Calculated properties

crystal  symmetry  system  method  remark  result
Ba<sub>4</sub>CaIr<sub>3</sub>O<sub>12</sub>  C2/m  -  r²SCAN  -  5p-projected electron count per Ba site in the occupied bands 5.9; barycentre of the filled part of the Ba 5p band referenced to the Fermi energy -12.29 eV; 5d-projected electron count per Ir site in the occupied bands 6.4; barycentre of the filled part of the Ir 5d band referenced to the Fermi energy -4.55 eV; 2p-projected electron count per O site in the occupied bands 5.0; barycentre of the filled part of the O 2p band referenced to the Fermi energy -3.74 eV
Ho(TeO<sub>3</sub>)Cl  Pnma  -  r²SCAN  -  principal EFG component V<sub>zz</sub> at the Te site -46.8 ×10²¹ V/m²; EFG asymmetry parameter η at the Te site 0.29; principal EFG component V<sub>zz</sub> at the Cl site 4.27 ×10²¹ V/m²; EFG asymmetry parameter η at the Cl site 0.10; Cl quadrupolar coupling magnitude 8.43 MHz; highest-frequency Cl NQR line 4.22 MHz
In5As4Sb  Imm2  (100) surface, 8.7 Å film  HSE  -  calculated band gap 1.4 eV
Y<sub>8</sub>CuSe<sub>4</sub>S<sub>3</sub>  R-3m  -  r²SCAN  -  barycentre of the filled part of the S 3p band referenced to the Fermi energy -5.47 eV
Na<sub>2</sub>Po<sub>5</sub>  C2/m  -  r²SCAN+rVV10  -  Po 6p PDOS at E<sub>F</sub> (states/eV/Po atom) 0.56
PaP2  P4/nmm  -  r²SCAN  -  interband ε<sub>2</sub> at 0.5 eV 26; interband ε<sub>2</sub> at 0.75 eV 16; interband ε<sub>2</sub> at 1 eV 15; interband ε<sub>2</sub> at 1.25 eV 15; interband ε<sub>2</sub> at 1.5 eV 16; interband ε<sub>2</sub> at 2 eV 22
La<sub>2</sub>MnAu<sub>3</sub>Ge<sub>4</sub>  P-4m2  -  r²SCAN + spin-orbit coupling  -  magnetocrystalline anisotropy constant -0.80 MJ/m³; anisotropy energy E<sub>ani</sub> -1.0 meV per magnetic atom; spin magnetization 0.24 T
Ca2TiMoO6  P-1  -  HSE  -  calculated smallest direct band-gap energy E<sub>g</sub>,dir 1.50 eV
Y3Ir2PdIn2Sn  Amm2  (010) surface, ending in half a plane of YPdSn over In  r²SCAN  -  WF 3.9 eV
RbAuTe  P63/mmc  -  r²SCAN+rVV10  -  K<sub>0</sub> 34 GPa
ordered Mg<sub>0.5</sub>Cd<sub>0.5</sub>Te  P-4m2  -  r²SCAN  -  refractive index n<sub>⊥</sub> for polarisation normal to c 2.464; refractive index n<sub>c</sub> (E ∥ c) 2.448
glassy SiCaON (32.9 at.% Si, 8.2 at.% Ca, 28.2 at.% O and 30.6 at.% N)  -  -  r²SCAN+rVV10  a learned potential made the glass  mass density 2.84 g cm⁻³
YAgS<sub>2</sub>  Pnma  -  r²SCAN  -  density-of-states mass of conduction electrons 0.56 m₀; N<sub>C</sub> (300 K) 1e+19 cm⁻³; energy separation to the next conduction band 0.24 eV; m<sub>h</sub>* 0.80 m₀; hole DOS mass m<sub>dh</sub> 2.5 m₀; effective density of states in the valence band at room temperature 1e+20 cm⁻³
Fm-3m PtSn2(111) on I4/mmm K2HgO2(001)  -  -  r²SCAN+rVV10 with HSE06 band edges  this method failed a lab check: a barrier's change between two metals on one substrate  Φ<sub>Bn</sub> 0.88 eV; Φ<sub>Bp</sub> 2.41 eV
antiperovskite Pr<sub>3</sub>InN  -  -  r²SCAN  4f moments left out  net magnetization 0.0 Bohr magnetons per atom
K<sub>7</sub>BaLu<sub>2</sub>B<sub>15</sub>O<sub>30</sub>  R32  -  r²SCAN  -  3p-projected electron count per K site in the occupied bands 6.0; occupied K 3p band centre relative to the VBM -11.33 eV; 5p-projected electron count per Ba site in the occupied bands 5.9; occupied Ba 5p band centre relative to the VBM -10.16 eV; 5d-projected electron count per Lu site in the occupied bands 1.2; occupied Lu 5d band centre relative to the VBM -2.71 eV
Ni<sub>7</sub>ZnP<sub>2</sub>  I4/mmm  -  r²SCAN  -  K<sub>0</sub> 199 GPa
CdZnSn<sub>2</sub>O<sub>6</sub>  P-1  -  the study of doping limits (r²SCAN, against HSE06's band edges)  -  p-type doping limit above the VBM 1.72 eV; n-type dopability limit below the conduction-band minimum (CBM) -1.17 eV
PtVO<sub>4</sub>  I4<sub>1</sub>md  -  spin-polarised G0W0 from HSE06  -  separation between the conduction band edge and the lowest unoccupied d level in G₀W₀ starting from HSE06 0.00 eV
ScRuIn  Cmcm  -  r²SCAN  -  plasma energy 1.82 eV; root-mean-square Fermi velocity 3.45 ×10⁵ m/s; interconnect figure of merit ρλ 60.8 ×10⁻¹⁶ Ω m²; ω<sub>p</sub>,min 1.58 eV; largest intraband plasma frequency 2.02 eV; ρλ product along the best axis 55.7 ×10⁻¹⁶ Ω m²
Tl<sub>2</sub>MnF<sub>5</sub>·H<sub>2</sub>O  Cmcm  (010) facet, outermost layer O, subsurface 2 H, 2 F, 2 Tl and Mn<sub>2</sub>F<sub>6</sub>  r²SCAN+U+rVV10  -  on-site magnetic moment μ of the outermost Mn atoms 3.24 μB
Cu<sub>2</sub>Au<sub>7</sub>Al<sub>2</sub>  Immm  -  r²SCAN  -  principal EFG component V<sub>zz</sub> at the Cu site -3.28 ×10²¹ V/m²; EFG asymmetry parameter η at the Cu site 0.33; Cu quadrupolar coupling magnitude 17.4 MHz; highest-frequency Cu NQR line 8.87 MHz; principal EFG component V<sub>zz</sub> at the Al site 1.60 ×10²¹ V/m²; EFG asymmetry parameter η at the Al site 0.77
β-K<sub>2</sub>CrO<sub>4</sub>  -  -  r²SCAN  elastically unstable  stiffness matrix element C<sub>44</sub> -0.7 GPa; stiffness matrix element C<sub>55</sub> 18.5 GPa; stiffness matrix element C<sub>66</sub> 15.7 GPa
Si  C2/m  +4.5% biaxial strain in (001), no Poisson relaxation  r²SCAN  -  mean nearest-neighbour distance 2.386 Å; shortest Si–X distance (X in the first shell) 2.341 Å; longest Si–X distance (X = first-shell neighbor) 2.489 Å
TaCoRu<sub>2</sub>  P4/mmm  -  r²SCAN  -  5d-projected electron count per Ta site in the occupied bands 3.9; barycentre of the filled part of the Ta 5d band referenced to the Fermi energy -3.06 eV; 3d-projected electron count per Co site in the occupied bands 7.7; barycentre of the filled part of the Co 3d band referenced to the Fermi energy -2.20 eV; 4d-projected electron count per Ru site in the occupied bands 7.3; barycentre of the filled part of the Ru 4d band referenced to the Fermi energy -2.79 eV
NaAlF<sub>4</sub>  Cmcm  -  r²SCAN  -  K<sub>0</sub> 74 GPa
Ba<sub>2</sub>RuIrO<sub>6</sub>  R-3m  -  r²SCAN shifted to the HSE06 gap  -  calculated absorption onset energy minus bandgap 0.02 eV; photon energy hν at the 10 per micron onset of direct absorption 1.33 eV; direct optical absorption coefficient α at λ = 589 nm 40 per μm; ideal PCE at 0.5 μm absorber thickness (direct transitions only) 32.5 %
Ti<sub>3</sub>NbIr<sub>2</sub>  Cmmm  -  r²SCAN  -  width of the photon-energy range with hyperbolic dispersion 0.00 eV; avg. Im ε<sub>inter</sub> for λ from 800 to 2500 nm 42
MgSeO<sub>4</sub>  Cmcm  electrons as charge carriers  HSE06 + spin-orbit coupling  -  S (300 K, doping 1e+18 cm⁻³) -405 uV/K; S (300 K, doping 1e+19 cm⁻³) -214 uV/K; S (300 K, doping 1e+20 cm⁻³) -69 uV/K
LuNbO<sub>4</sub>  P2/c  Nb self-interstitial  r²SCAN with HSE06 band edges  -  number of unpaired electrons (q = +5) 0.00; number of unpaired electrons (q = +4) 1; number of unpaired electrons (q = +3) 0.00; number of unpaired electrons (q = +2) 1; number of unpaired electrons (q = +1) 0.00; number of unpaired electrons (q = 0) 1
Y<sub>5</sub>RuRh<sub>4</sub>  P4/mmm  -  r²SCAN  -  K<sub>0</sub> 118 GPa
BaAgTeF  P4/nmm  electrons as charge carriers  HSE06 + spin-orbit coupling  -  S (600 K, doping 1e+18 cm⁻³) -435 uV/K; S (600 K, doping 1e+19 cm⁻³) -244 uV/K; S (600 K, doping 1e+20 cm⁻³) -104 uV/K